{"compound": "NdInSbN", "space_group": "P63mc", "method": "HSE06", "volume of the conventional unit cell [Å³]": 195.3, "number of formula units Z": 2}
{"compound": "Cd₂SSe", "space_group": "P3m1", "method": "MACE-MPA-0+D3(BJ) (machine-learned potential)", "unit cell volume [Å³]": 108.3, "number of formula units Z": 1}
{"compound": "Cu₄Si₃", "space_group": "I-4m2", "method": "r2SCAN", "unit cell volume (154 atoms) [Å³]": 2174, "volume per atom [Å³]": 14.12}
{"compound": "BaZnTe₂O₇", "space_group": "Ama2", "method": "r2SCAN", "volume of the conventional unit cell [Å³]": 627.4, "number of atoms in the cell": 44}
{"compound": "GaInSeS", "space_group": "P3m1", "method": "SevenNet-0+D3(BJ) (machine-learned potential)", "unit cell volume (4 atoms) [Å³]": 100.7}
{"compound": "Ge₂Si", "space_group": "I4/mmm", "method": "GFN1-xTB (tight binding)", "unit cell volume (6 atoms) [Å³]": 126.8}
{"compound": "Cd₄SSe₂Te", "space_group": "P2/m", "method": "r2SCAN", "cell volume [Å³]": 188.9, "number of formula units Z": 1}
{"compound": "IrSbAs", "space_group": "P2₁/c", "method": "PET-OMAD-S (machine-learned potential)", "unit-cell volume (Z = 4) [Å³]": 235.8}